DFT results

G0W0+BSE run on orthorhombic Si2CN4 [Aea2, #41] finished: E_B of the lowest-lying direct exciton = 1.554 eV, refractive index n at 589 nm with electron-hole interaction = 1.850
DFT-HSE06 run on rhombohedral Tl3Sc3NpSe8 [R-3m, #166] finished: theoretical smallest direct band-gap energy E_g,dir = 1.23 eV
DFT-r2SCAN run on tetragonal V5RhSi2 [P-4m2, #115] finished: SC transition temperature (mu star = 0.10) = 6.1 K, SC transition temperature (mu star = 0.16) = 2.4 K
r²SCAN+D3(BJ)-ATM run on hexagonal La2LuScO6 [P-6m2, #187] finished: softest optical mode frequency at q = 0 (negative if unstable) = 85.97 1/cm, average ε_∞ = 3.577, long-wavelength refractive index n_∞ averaged over polarisation directions = 1.891, optical anisotropy Δn (n_e − n_o) = 0.249
r²SCAN+rVV10 shifted to the HSE06 gap run on triclinic C14H14N2O2S [P-1, #2] finished: RI at 589 nm (49° from the c axis) = 1.70, refractive index for 589 nm light polarised at an angle of 25° to the b-axis = 1.77, refractive index n at 30° from [100] (λ = 589 nm) = 2.31
PET-OMat-S (machine-learned potential) run on orthorhombic MnNi [Pmma, #51], on the lattice of MnPt (remark: doubtful: it relaxed to a cell whose proportions differ from the given one's by over 8%) finished: ω_max(Γ) of the simulation cell = 185.8 1/cm
DFT-r2SCAN run on triclinic Li2W2O7 [P-1, #2] finished: distance between the nearest tungsten and oxygen atoms = 1.73 Å, distance between the nearest lithium and oxygen atoms = 1.91 Å
DFT-r2SCAN run on tetragonal Mg5Pt4Ag [P4/mmm, #123] finished: intensity reflection coefficient at 450 nm = 63 %, intensity reflection coefficient at 550 nm = 67 %, intensity reflection coefficient at 633 nm = 70 %, intensity reflection coefficient at 650 nm = 70 %
r²SCAN+U+rVV10 run on tetragonal V3As2O9 [P4bm, #100] finished: shear modulus G = 36.9 GPa, E-modulus = 91.3 GPa, Poisson's ratio ν = 0.24, calculated density = 4.34 g/cc, bulk modulus = 27.0 GPa, universal anisotropy index A^U = 10
vdW-DF3-opt2 run on monoclinic TaW5 [C2/m, #12] finished: V/N = 16.1 Å³/atom
r²SCAN+rVV10 run on Rb4Fe2S5 [P-1] finished: ∂E_g/∂p = -42.8 meV/GPa, theoretical volume deformation potential of the band gap a_V = 0.81 eV, theoretical dE_g^dir/d ln V = 0.83 eV, logarithmic derivative of the magnetic moment with respect to volume = 0.12, bulk modulus = 18.9 GPa
DFT-r2SCAN run on TbCoGa4Ge [P4/mmm] finished: compression modulus = 96 GPa
DFT-r2SCAN run on monoclinic La2WO6 [C2/c, #15] finished: shear modulus G = 49.3 GPa, E-modulus = 128 GPa, Poisson's ratio ν = 0.30, calculated density = 7.00 g/cc, bulk modulus = 106 GPa, universal anisotropy index A^U = 0.27
DFT-r2SCAN run on orthorhombic SrPtSn [Pnma, #62] finished: platinum 5d occupation number per atom = 9.2, E_F-referenced center of mass of the occupied Pt 5d partial DOS = -3.12 eV, tin 5s occupation number per atom = 1.6, E_F-referenced center of mass of the occupied Sn 5s partial DOS = -7.52 eV, tin 5p occupation number per atom = 3.1, E_F-referenced center of mass of the occupied Sn 5p partial DOS = -2.73 eV
DFT-HSE06 run on orthorhombic Cd4TeSe3(100) slab [Pmm2, #25], terminated by Cd2TeSe over Cd2Se2, from the bulk band edges finished: surface ionisation energy = 5.97 eV
DFT-r2SCAN run on tetragonal La5AuIn4 [P4/mmm, #123] finished: lanthanum 5d occupation number per atom = 2.2, E_F-referenced center of mass of the occupied La 5d partial DOS = -1.85 eV, lanthanum 4f occupation number per atom = 0.1, E_F-referenced center of mass of the occupied La 4f partial DOS = -1.20 eV, gold 5d occupation number per atom = 9.6, E_F-referenced center of mass of the occupied Au 5d partial DOS = -4.85 eV
DFT-r2SCAN run on cubic Ta3Ga2C [P4_132, #213] finished: absorption cross section per particle volume (C_abs/V) for a small sphere immersed in water, 400 to 700 nm = 12 μm²/μm³, absorption cross section per particle volume (C_abs/V) for a small sphere immersed in water, 700 to 1350 nm = 3.8 μm²/μm³
r²SCAN+U run on orthorhombic Tl4TiSnO6 [Pmn2_1, #31] finished: compression modulus = 18 GPa
DFT-r2SCAN run on tetragonal MnCoRu4Sb2 [P4/mmm, #123], 2 + 2 superlattice (remark: not the ground state) finished: net magnetization = 0.76 μB/atom
DFT-r2SCAN run on tetragonal Sc2MnPdC [P4/mmm, #123] finished: 3d-projected local density of states at the Fermi level per eV per scandium atom = 0.49, 3d-projected local density of states at the Fermi level per eV per manganese atom = 0.33, 4d-projected local density of states at the Fermi level per eV per palladium atom = 0.15, 2p-projected local density of states at the Fermi level per eV per carbon atom = 0.067
r²SCAN+U run on perovskite MnVO3 [Pnma] finished: valence-band separation E_v1 − E_v2 within the VBM spin channel = 0.07 eV
DFT-r2SCAN run on orthorhombic Fe5Rh6Cu [Cmmm, #65] finished: mean Bader atomic volume of iron = 10.2 Å^3, mean Bader atomic volume of rhodium = 16.3 Å^3, mean Bader atomic volume of copper = 11.0 Å^3
DFT-r2SCAN run on LiReO4 [P-1], (01-1) surface, ending in O over 2 O finished: position of filled surface states above the valence band edge = 0.24 eV, direction-averaged surface stress (tensile positive) = 0.5 N/m
DFT-r2SCAN run on NaY2BiO6 [R3] finished: m_h* (ab plane) = 16 m0, effective mass of holes in the c direction = 15 m0